compound & symmetry & system & functional & remark & result & expt. \\
\hline
Cu3SeCl2 & Cc & - & r²SCAN & - & energy above the hull (EAH) 50 meV/atom; cohesive energy per atom 3.24 eV/atom; density of states at the Fermi level 0.61 per eV per atom; γ_band 8.64 mJ/(mol K²); crystallographic density Dx 4.72 g/cm³ & - \\
Zn6AuHf2 & P-3m1 & - & r²SCAN & - & energy above the hull (EAH) 84 meV/atom; cohesive energy per atom 2.98 eV/atom; density of states at the Fermi level 0.54 per eV per atom; γ_band 11.52 mJ/(mol K²); crystallographic density Dx 10.86 g/cm³; formation energy with SOC -0.207 eV/atom & - \\
CuNi5 & P4/mmm & - & PBEsol+DMFT & - & electronic specific-heat coefficient γ 113.28 mJ/(mol K²) & - \\
MoCrY2CSi2(010) & Cm & 3.7 Å thick layer & PBEsol+DMFT & - & electronic specific-heat coefficient γ 12.530 mJ/(mol K²) & - \\
Bi2IrCa & P4/nmm & - & r2SCAN+rVV10 & - & energy above the hull (EAH) 92 meV/atom; cohesive energy per atom 4.13 eV/atom; density of states at the Fermi level 0.46 per eV per atom; γ_band 4.36 mJ/(mol K²); crystallographic density Dx 10.9 g/cm³; formation energy with SOC -0.357 eV/atom & - \\
Mn2Pd8P & Immm & - & r²SCAN & - & energy above the hull (EAH) 60 meV/atom; cohesive energy per atom 4.29 eV/atom; density of states at the Fermi level 0.32 per eV per atom; γ_band 8.2 mJ/(mol K²); crystallographic density Dx 9.97 g/cm³ & - \\
Li3ScB2O6 & P2_1/c & - & r²SCAN & - & molar heat capacity at constant volume at 50 K 14 J/(mol K); molar heat capacity at constant volume at 100 K 61 J/(mol K); molar heat capacity at constant volume at 200 K 143 J/(mol K); molar heat capacity at constant volume at 298 K 191 J/(mol K); molar heat capacity at constant volume at 600 K 257 J/(mol K); molar heat capacity at constant volume at 1000 K 281 J/(mol K) & - \\
Ru2HfGe & Fm-3m & - & GGA-PBEsol & - & lowest q = 0 optical phonon frequency ν_opt (minus sign if imaginary) 175.4 cm^-1; orientation-averaged linear thermal expansion coefficient αL(300 K) 7.279 10⁻⁶/K; average Grüneisen parameter at room temperature 1.966; heat capacity at room temperature under constant pressure 95.20 J/(mol K); standard entropy at 298.15 K 124.60 J/(mol K) & - \\
MoPdPt14 & P4/mmm & - & r²SCAN & - & energy above the hull (EAH) 21 meV/atom; cohesive energy per atom 5.68 eV/atom; density of states at the Fermi level 1.34 per eV per atom; γ_band 50.4 mJ/(mol K²); crystallographic density Dx 19.98 g/cm³; formation energy with SOC -0.095 eV/atom & - \\
Zr6O11 & Pmm2 & - & r²SCAN & - & molar heat capacity at constant volume at 50 K 49 J/(mol K); molar heat capacity at constant volume at 100 K 134 J/(mol K); molar heat capacity at constant volume at 200 K 258 J/(mol K); molar heat capacity at constant volume at 298 K 325 J/(mol K); molar heat capacity at constant volume at 600 K 394 J/(mol K); molar heat capacity at constant volume at 1000 K 413 J/(mol K) & - \\
ZnSr3As3 & Cmce & - & r2SCAN+rVV10 & - & energy above the hull (EAH) 64 meV/atom; cohesive energy per atom 3.52 eV/atom; density of states at the Fermi level 0.64 per eV per atom; γ_band 10.57 mJ/(mol K²); crystallographic density Dx 4.68 g/cm³ & - \\
Fe3Pd13 & Amm2 & - & r²SCAN & - & energy above the hull (EAH) 17 meV/atom; cohesive energy per atom 4.33 eV/atom; density of states at the Fermi level 0.61 per eV per atom; γ_band 22.9 mJ/(mol K²); crystallographic density Dx 11.06 g/cm³ & - \\
CrNa2Cl4 & P2_1/c & - & r2SCAN+U & - & vibrational contribution to the entropy at 50 K 28.7 J/(mol K); vibrational contribution to the entropy at 100 K 89.6 J/(mol K); vibrational contribution to the entropy at 200 K 186.2 J/(mol K); vibrational contribution to the entropy at 298 K 249.9 J/(mol K); vibrational contribution to the entropy at 600 K 368.9 J/(mol K); vibrational contribution to the entropy at 1000 K 457.1 J/(mol K) & - \\
glassy cobalt-chromium-hafnium (65 at.% Co, 23 at.% Cr and 12 at.% Hf) & - & - & r²SCAN & a learned potential made the glass & lattice vibrational entropy at room temperature 3.81 k_B per atom; zero-point energy 34.0 meV/atom & - \\
In5GaBi2 & Pbam & - & r2SCAN+rVV10 & - & energy above the hull (EAH) 89 meV/atom; cohesive energy per atom 2.60 eV/atom; density of states at the Fermi level 0.47 per eV per atom; γ_band 8.80 mJ/(mol K²); crystallographic density Dx 8.28 g/cm³; formation energy with SOC 0.071 eV/atom & - \\
Zr2Rh6B & Fm-3m & - & r2SCAN, quasi-harmonic to first order, at constant pressure, with the electrons' part, if any & - & Cp(300 K) from r2SCAN 208.8 J/(mol K) & - \\
ZnAu2Ni & I-4m2 & - & PBEsol+DMFT & - & electronic specific-heat coefficient γ 4.860 mJ/(mol K²) & - \\
Al4Sc2Ba6O15 & Cc & - & a learned potential, harmonic, at constant volume, on a structure that the potential relaxed and DFT didn't & - & harmonic vibrational heat capacity at T = 298 K using a machine-learning force field (MLFF) 526 J/(mol K) & - \\
Bi6AgIr & C2/m & - & r2SCAN+rVV10 & - & energy above the hull (EAH) 112 meV/atom; cohesive energy per atom 3.17 eV/atom; density of states at the Fermi level 0.44 per eV per atom; γ_band 8.24 mJ/(mol K²); crystallographic density Dx 10.65 g/cm³; formation energy with SOC 0.118 eV/atom & - \\
CaCo2Si2 & - & (100) film, about 10 Å thick, with Zn for the outermost Co & PBEsol+DMFT & - & electronic specific-heat coefficient γ 9.160 mJ/(mol K²) & - \\
HfIrSn & F-43m & - & r²SCAN & - & lowest q = 0 optical phonon frequency ν_opt (minus sign if imaginary) 138.1 cm^-1; orientation-averaged linear thermal expansion coefficient αL(300 K) 6.936 10⁻⁶/K; average Grüneisen parameter at room temperature 1.704; heat capacity at room temperature under constant pressure 75.54 J/(mol K); standard entropy at 298.15 K 121.20 J/(mol K) & - \\
Zn2AuTi & F-43m & - & PBEsol+DMFT & - & electronic specific-heat coefficient γ 5.448 mJ/(mol K²) & - \\
Ta2AlScO8 & Cmmm & - & GGA-PBEsol & - & lowest q = 0 optical phonon frequency ν_opt (minus sign if imaginary) 32.88 cm^-1; average high-frequency dielectric constant 5.051; orientation-averaged linear thermal expansion coefficient αL(300 K) 4.729 10⁻⁶/K; average Grüneisen parameter at room temperature 1.045; heat capacity at room temperature under constant pressure 221.8 J/(mol K); standard entropy at 298.15 K 203.5 J/(mol K) & - \\
CuSnN2H12O6 & P-1 & - & r2SCAN+rVV10 & - & vibrational contribution to the entropy at 50 K 20 J/(mol K); vibrational contribution to the entropy at 100 K 66 J/(mol K); vibrational contribution to the entropy at 200 K 169 J/(mol K); vibrational contribution to the entropy at 298 K 260 J/(mol K); vibrational contribution to the entropy at 600 K 480 J/(mol K); vibrational contribution to the entropy at 1000 K 682 J/(mol K) & - \\
V12Mo2SiGe & Fm-3 & - & PBEsol+DMFT & - & electronic specific-heat coefficient γ 33.28 mJ/(mol K²) & - \\
Pt2NiSc4 & R-3m & - & r²SCAN & - & energy above the hull (EAH) 9 meV/atom; cohesive energy per atom 5.55 eV/atom; density of states at the Fermi level 0.56 per eV per atom; γ_band 9.17 mJ/(mol K²); crystallographic density Dx 7.86 g/cm³; formation energy with SOC -0.956 eV/atom & - \\
amorphous Hf54Ta25La21 oxide & - & - & r2SCAN+rVV10 & a learned potential made the glass & lattice vibrational entropy at room temperature 2.57 k_B per atom; zero-point energy 65.7 meV/atom & - \\
TaSe3 & P2_1/m & - & r2SCAN+rVV10 & - & energy above the hull (EAH) 0.0 meV/atom; cohesive energy per atom 4.87 eV/atom; density of states at the Fermi level 0.15 per eV per atom; γ_band 1.44 mJ/(mol K²); crystallographic density Dx 7.94 g/cm³; formation energy with SOC -0.758 eV/atom & - \\
MgRh5 & Cmmm & - & r²SCAN & - & energy above the hull (EAH) 64 meV/atom; cohesive energy per atom 4.94 eV/atom; density of states at the Fermi level 1.23 per eV per atom; γ_band 17.34 mJ/(mol K²); crystallographic density Dx 10.6 g/cm³ & - \\
WNb3O8 & Pm-3m & +2.4% [111] uniaxial strain & PBEsol+DMFT & - & electronic specific-heat coefficient γ 115.79 mJ/(mol K²) & - \\
Sr2GeSbTe5 & Cmc2_1 & - & r2SCAN+rVV10 & - & energy above the hull (EAH) 52 meV/atom; cohesive energy per atom 3.50 eV/atom; density of states at the Fermi level 0.18 per eV per atom; γ_band 3.96 mJ/(mol K²); crystallographic density Dx 5.59 g/cm³; formation energy with SOC -0.907 eV/atom & - \\
BaSiF6 & R-3m & - & GGA-PBEsol & - & orientation-averaged linear thermal expansion coefficient αL(300 K) 19.33 10⁻⁶/K; basal-plane linear expansion coefficient α⊥ at room temperature 15.70 10⁻⁶/K; linear expansion coefficient α∥c at room temperature 26.61 10⁻⁶/K; average Grüneisen parameter at room temperature 1.412; heat capacity at room temperature under constant pressure 159.76 J/(mol K); standard entropy at 298.15 K 182.96 J/(mol K) & standard entropy 39 cal/(mol K) (298 K) \\